Computed values

tetragonal SrGe2P2 in P4_2mc, C replacing P (CP), in the growth that favours it most / r2SCAN with HSE06 band edges / formation energy with the Fermi level at midgap: 2.84 eV
orthorhombic Ni5Fe in Cmmm, (0 1 0) facet, 15.6 Å film / MACE-MPA-0 (machine-learned potential) / specific surface energy: 2.35 J/m2
trigonal Cu2ThP2 in P-3m1 / DFT-r2SCAN / high-frequency dielectric constant ε∞: 20.9 / ε_ionic: 8.84 / refractive index (RI): 4.57 / optical anisotropy Δn: 0.309 / below-gap reflectance: 0.411 / electronic polarisability: 18.7 Å³ per formula unit
orthorhombic MnY2Ge3 in Pmm2 / DFT-r2SCAN / minimum Mn–Ge interatomic distance: 2.41 angstrom / nearest-neighbour Ge–Ge distance: 2.46 angstrom / minimum Y–Ge interatomic distance: 3.13 angstrom
orthorhombic AlBO3 in Pbcn / DFT-HSE06 / calculated minimum vertical gap between the valence and conduction bands: 8.01 eV
Y6CrBi2 in P-62m / r2SCAN+rVV10 / Y 4d electron count per atom (filled states): 2.1 / Y 4d-band center vs. EF (occupied states): -1.49 eV / Cr 3d electron count per atom (filled states): 4.9 / Cr 3d-band center vs. EF (occupied states): -1.82 eV / Bi 6s electron count per atom (filled states): 1.6 / Bi 6s-band center vs. EF (occupied states): -11.38 eV
monoclinic Ga2In2Te3S3 in Cm / r2SCAN+D3(BJ) / E_form: -0.55 eV per atom
tetragonal TiSi4C5 in I-4, +3.6% biaxial strain in the (001) plane, other dimensions held / DFT-r2SCAN / energy difference ΔE with respect to the unstrained lattice: 39.70 meV atom⁻¹ / ⟨σ∥⟩ (tension positive): 15.13 GPa
tetragonal ZnHg2PbS4 in I-42m / r2SCAN+rVV10+SOC / atomic volume: 25.4 Å^3/atom
monoclinic CaS2C2N2 in C2/c / r2SCAN shifted to the HSE06 gap / long-wavelength limit of the optical refractive index n∞: 1.99 / high-frequency dielectric constant ε∞: 3.96 / refractive index at 589 nm: 2.05 / optical birefringence (λ → ∞): 0.512 / birefringence at a wavelength of 589 nm: 0.571 / Abbe's number: 23
Bi14PdBr16 in P-1 / r2SCAN+rVV10 / electron DOS mass mde: 4.5 m0 / conduction band effective density of states Nc at 300 K: 2.4e+20 cm^-3 / energy difference between the first and second conduction bands: 0.00 eV / effective mass (holes): 1.7 m0 / hole density-of-states effective mass: 2.9 m0 / VB effective density of states at 300 K: 1.2e+20 cm^-3
monoclinic VMnK2Cl6 in P2_1/c / r2SCAN+U / ⟨q_Bader⟩(K): 0.87 e / ⟨q_Bader⟩(Mn): 1.48 e / ⟨q_Bader⟩(V): 1.45 e / ⟨q_Bader⟩(Cl): -0.78 e
triclinic Ti3BrCl7 in P1 / r2SCAN+U+rVV10 / average QTAIM atomic volume of Ti: 10.1 Å³ / average QTAIM atomic volume of Br: 30.7 Å³ / average QTAIM atomic volume of Cl: 28.7 Å³
KDP-type NH6AsO4 / DFT-r2SCAN / net magnetization: 0.00 μ_B/atom
orthorhombic AgPS in Pnma / r2SCAN + SOC (remark: The undoped crystal's own electrons and holes change the coefficient by 10 μV/K or more up to 10¹⁹ per cm³ at 600 K and up to 10²⁰ at 900 K, and the second set's often at heavier doping and lower temperature too. Those values, of which some even have their sign reversed, hang on the gap, and on giving electrons and holes the same relaxation time. r2SCAN usually makes a gap too narrow. HSE06 gives these bands a gap of 0.89 eV) / σcc/τ at zero doping and T = 300 K: 0.0012 ×10¹⁸ per Ω m s / σcc/τ at zero doping and T = 600 K: 0.087 ×10¹⁸ per Ω m s / σcc/τ at zero doping and T = 900 K: 0.41 ×10¹⁸ per Ω m s
triclinic Hg2Cu2O5 in P-1 / r2SCAN+rVV10 / ρ_calc: 9.36 g/cc / decomposition energy ΔEd (compound minus competing phases): 49 meV atom⁻¹ / cohesive energy per atom: 3.20 eV per atom
orthorhombic InLa2Si in Amm2 / DFT-r2SCAN / atomic volume: 29.6 Å^3/atom
tetragonal GaIrNi2 in P4/mmm / DFT-r2SCAN / L*: 81 / CIE a*: -3 / CIELAB b* (+ yellow, − blue): 0.00 / chroma C*: 3
orthorhombic SnHfS3 in Pnma, Sn vacancy defect (VSn) / DFT-HSE06 / (0/2-) charge transition level above the VBM: 0.60 eV / (0/2-) charge transition level below the CBM: 1.07 eV
trigonal ordered HfS0.5Te1.5 in P-3m1 / r2SCAN+rVV10 / atomic volume: 29.2 Å^3/atom
CaZnGa2Al in I-4m2, +1.5% biaxial strain in the (001) plane / HISS / minimum optical phonon frequency ω_min at the Γ point (imaginary modes negative): 88.64 cm⁻¹
antifluorite Mg2C, (1 1 0) facet, 11.5 Å film / SCAN / calculated minimum direct band gap: 0.720 eV
amorphous As0.13Se0.87 / r2SCAN+rVV10 (remark: a learned potential made the glass) / average Z*(As): 1.61 e / average Z*(Se): -0.24 e
orthorhombic SrBaH2Se in Cmcm / r2SCAN shifted to the HSE06 gap / na(589 nm): 2.16 / nb(589 nm): 2.10 / index of refraction for c-polarized light (589 nm): 2.15